Computed values

r2SCAN with HSE06's shift gives Al₀.₅₈Hf₀.₄₂Ox glass (remark: a learned potential made the glass) a calculated Tauc band gap of 5.727 eV and a real part of the refractive index at 633 nm of 1.888.

r²SCAN gives ThMn₂Ge₂ (I4/mmm) a N(EF) of 0.26 per eV per atom.

r²SCAN predicts that the (10-11) Sr₂NiGe₃ surface (P6/mmm) (nonmagnetic calculation) has an E_vac − EF of 2.76 eV.

r2SCAN+U gives Fe₂V(PO₄)₃ (C2/c) a largest sphere-integrated spin magnetic moment of 3.97 μ_B, an average spin splitting in the highest 1 eV of occupied states of 0.014 eV, a splitting between spin-up and spin-down bands averaged over the bottom 1 eV of empty states of 0.007 eV and an energy by which the best altermagnetic configuration is favored over the best non-altermagnetic one of 0.4 meV per magnetic atom.

GGA-PBEsol gives ZrTi₄NbN₆ (P3m1) (remark: without LO-TO splitting) a highest Γ-point phonon frequency of 594 1/cm.

r2SCAN+rVV10 gives LiBa₂GaS₄ (P2₁/m) a second-order elastic constant C46 of -3.8 GPa.

HSE gives NaBaB5O9 (P21/c) a calculated Eg of 6.74 eV.

Measurements on GeO2 (phase not stated) find a static permittivity of 7.44 (in the basal plane, 298 K, infrared). r²SCAN predicts that α-quartz GeO2 (P3121) has a static k value of 5.9.

r²SCAN gives Rb₂PtC₂ (P-3m1) an electron effective mass m* of 0.33 m_e.

r²SCAN gives NbIr₃Au₂ (P-3m1) a mass per unit volume of 18.74 g/cc, an energy relative to competing phases of 127 meV atom⁻¹, a crystal binding energy relative to isolated atoms of 6.11 eV/atom and a total DOS at the Fermi energy of 0.28 per eV per atom.

optPBE-vdW predicts that Zr2WAl (P4/mmm) (remark: without LO-TO splitting) has a highest Γ-point phonon frequency of 261 1/cm.

HSE06 + spin-orbit coupling gives BiSb₃Te₆ (R-3m) an intrinsic thermopower at 300 K with a scattering rate proportional to the density of states of -171 uV/K, an intrinsic thermopower at 600 K with a scattering rate proportional to the density of states of -104 uV/K and an intrinsic thermopower at 900 K with a scattering rate proportional to the density of states of -90 uV/K.

HSE06 + spin-orbit coupling predicts that holes in Li2In2SiS6 (Cc) has a maximum power factor divided by relaxation time at 300 K of 9.1 ×10¹⁰ W/(m K² s).

r2SCAN+rVV10 predicts that (H₃O)₃Cd₃(HCl)₃I₆ClF₂ (Cm) has a calculated direct gap Eg^dir of 2.76 eV.

Boltzmann equation in r2SCAN+rVV10 gives Mg₂CdTe₃ (Imm2) (temperature: 300) a mean phonon thermal conductivity κph at 300 K calculated using r2SCAN with van der Waals corrections of 5.39 W/m-K, a minimum over directions of the lattice thermal conductivity κl at 300 K from r2SCAN Boltzmann transport of 4.89 W/m-K, a lattice thermal conductivity anisotropy ratio κ_max/κ_min at 300 K (BTE, r2SCAN) of 1.27, a mean phonon Γ/ω at 300 K (r2SCAN BTE) of 1.22 % and a relative coherence contribution to the lattice thermal conductivity at 300 K (BTE, r2SCAN) of 1.02 %.

r2SCAN+rVV10 predicts that R3m NiS(10-11) on P63/mmc Ti3Al(10-10) has a shortest film–substrate distance of 2.29 angstrom.